DFT results

Formula, Space group, System, Method, Remark, Result
Au6Pd2Mn3, "C2/m, no. 12", -, r2SCAN, -, total magnetic moment per atom 1.22 Bohr magnetons per atom
C30H28N2NiS4, "P-1, no. 2", -, r²SCAN+rVV10, -, bulk elastic modulus 12 GPa
Ir2NiCa2, "Immm, no. 71", -, r2SCAN, -, bare Drude plasma energy 5.60 eV; lowest principal unscreened plasma frequency 1.36 eV; lowest plasmon energy ħω_pl 9.43 eV; −ε′/ε″ (633 nm) 0.13; solar-weighted absorptance of an optically thick sample 45 %
Ga6Cu6Sr, "Immm, no. 71", -, r2SCAN, -, E_f -0.21 eV/atom
C12H21NO, "P21, no. 4", -, r²SCAN+rVV10, -, N quadrupolar coupling magnitude 5.06 MHz; maximum nitrogen nuclear quadrupole resonance (NQR) frequency 3.84 MHz
Cr2MnSe3S, "Cm, no. 8", at 600 K, r2SCAN, -, third-order anharmonic force in classically sampled thermal configurations as a percent of the harmonic force 24; 4ph percentage of the scattering rate of heat-carrying modes 11; percent of lattice heat conduction due to interband phonon tunneling 9
LiVPO4, Cmcm, -, r²SCAN+U, -, electron density-of-states effective mass 1.4 mₑ; effective conduction band density of states (300 K) 4.2e+19 per cm³; energy separation to the next conduction band of the same spin 0.25 eV; effective mass of a hole (m*h) 12 mₑ; effective hole mass for density of states calculations 11 mₑ; hole effective density of states (Nv) at room temperature 9.6e+20 per cm³
Pt2Ti, "I4/mmm, no. 139", on the lattice of HfPt2, PBEsol+DMFT, -, largest screened d-shell local moment in the paramagnetic phase 0.135 Bohr magnetons; max. instantaneous d moment 1.535 Bohr magnetons; mass enhancement factor 1.099
BaLaZrN3, P21/m, -, r2SCAN, -, mean Bader charge on barium atoms 1.35 e; mean Bader charge on lanthanum atoms 1.79 e; mean Bader charge on zirconium atoms 2.21 e; mean Bader charge on nitrogen atoms -1.79 e
CuAu(101) on GeO2(110) (rutile structure), -, -, r²SCAN+rVV10, this method failed a lab check: a work of adhesion's change between two substrates, interfacial cleavage energy 0.97 J/m2; work of adhesion Wad (at most 2γ_metal) 0.97 J/m2; contact angle 108 °
ScTeS, "Cmcm, no. 63", -, r²SCAN+rVV10, -, bare plasma frequency ωpl 3.75 eV; rms band velocity at the Fermi level 7.21 ×10⁵ m/s; product of resistivity and mean free path 27.7 ×10⁻¹⁶ Ω m²; minimum plasma energy ħω_p 1.40 eV; ħω_p (max) 6.15 eV; best-axis ρλ 11.2 ×10⁻¹⁶ Ω m²
Bi3Sb2Te, P-3m1, -, r2SCAN, -, E_f -0.01 eV/atom
MnTaY2Si2, "P-4m2, no. 115", -, r2SCAN, -, zz component of the Mn electric-field-gradient tensor in its principal axis system 4.36 ×10²¹ V/m²; electric field gradient asymmetry η at the manganese nucleus 0.00; Mn quadrupolar coupling magnitude 34.8 MHz; maximum manganese nuclear quadrupole resonance (NQR) frequency 10.4 MHz; zz component of the Si electric-field-gradient tensor in its principal axis system -1.63 ×10²¹ V/m²; electric field gradient asymmetry η at the silicon nucleus 0.66
VMoNbS6, Cm, "+2% biaxial strain in the (001) plane, other dimensions held", rVV10, -, lowest optical-branch frequency at the BZ center (negative for an imaginary mode) 108.9 1/cm
scandium niobate, "C2/m, no. 12", p-type conduction, r²SCAN with spin–orbit coupling, "The holes are so heavy that they may hop rather than move in bands, which the calculation assumes", maximum S²σ/τ at room temperature 16 ×10¹⁰ W/(m K² s); maximum S²σ/τ at 600 K 22 ×10¹⁰ W/(m K² s); maximum S²σ/τ at 900 K 26 ×10¹⁰ W/(m K² s)
In4Ta11, "P2/m, no. 10", -, r2SCAN, -, density ρ 14.49 g/cm3; E_coh per atom 6.43 eV/atom; Fermi-level density of states 0.56 per eV per atom
In3As2N, I-4m2, -, PBEsol, without LO-TO splitting, highest Γ-point phonon frequency 381 1/cm
InZnV4C2, "P-6m2, no. 187", -, r2SCAN, -, shortest V–C bond length 2.01 angstrom; shortest V–Zn bond length 2.73 angstrom; shortest V–In bond length 2.91 angstrom
Ag3KBr6, "Cmmm, no. 65", -, r²SCAN+rVV10, -, interband contribution to ε2 at 0.5 eV 23; interband contribution to ε2 at 0.75 eV 5.2; interband contribution to ε2 at 1 eV 6.5; interband contribution to ε2 at 1.25 eV 3.2; interband contribution to ε2 at 1.5 eV 2.9; interband contribution to ε2 at 2 eV 2.2
GaSe2, "P-1, no. 2", -, r²SCAN+rVV10, -, elastic stiffness C11 81.8 GPa; elastic stiffness C12 5.8 GPa; elastic stiffness C13 16.3 GPa; elastic stiffness C22 36.8 GPa; elastic stiffness C23 13.1 GPa; elastic stiffness C33 56.3 GPa
AlGa2InP4, "P-42m, no. 111", -, PET-MAD-S 1.6 (machine-learned potential), -, mean κ_lat (T = 300 K) 37.69 W/(m K); 300 K lattice thermal conductivity (LTC) transverse to the c axis 37.29 W/(m K); lattice thermal conductivity κL along c at room temperature 38.49 W/(m K); mean κ_lat of the monoisotopic crystal at room temperature 38.46 W/(m K)
CaYRh2As2, P-3m1, -, r2SCAN, -, volume per atom 20.4 Å^3/atom
Ir8Fe, "I4/mmm, no. 139", -, r²SCAN with spin–orbit coupling, -, orbital moment of Fe for a-axis magnetisation 0.090 Bohr magnetons
Y3GeTe2, "C2/c, no. 15", -, r²SCAN+rVV10, -, ε′(633 nm) 7.5; imaginary part of the dielectric function at 633 nm 7.6
KrF3, "P21/c, no. 14", -, rSCAN, -, computed Eg 3.03 eV
Zr4N4BrClI2, "Aem2, no. 39", -, PET-OMat-S+D3(BJ) (machine-learned potential), -, volume per atom 22.7 Å^3/atom
CaGeF6, "R-3, no. 148", -, r2SCAN, -, energy above the convex hull 0.0 meV per atom; E_coh per atom 4.71 eV/atom; density ρ 3.28 g/cm3
AgMg2O6I, "R3, no. 146", -, PBEsol+D3(BJ), doubtful: it includes the strain energy of another functional's geometry, E_f -1.40 eV/atom
Cu4Bi8Cs10S19, "R3m, no. 160", -, r²SCANh, -, computed Eg 1.85 eV
MoSi2-type Au2Al, I4/mmm, -, rev-vdW-DF2, -, electronic density of states near the Fermi level (within about 0.4 eV) 0.241 states/eV per atom
Mo4WV8, "Cm, no. 8", -, r2SCAN, -, mean Bader atomic volume of vanadium 12.1 Å3; mean Bader atomic volume of tungsten 18.4 Å3; mean Bader atomic volume of molybdenum 17.5 Å3
Pt2Ir3La, "P6/mmm, no. 191", -, HSE06, doubtful: it includes the strain energy of another functional's geometry, E_f -0.57 eV/atom